- Ag2P2O7 (C2/c), at 300 K: r2SCAN meta-GGA cubic anharmonicity of the forces at classical thermal amplitudes as a percentage of the harmonic term 14, four-phonon percentage of the total scattering rate of heat-carrying phonons 30, tunnelling contribution as a percentage of thermal conductivity 13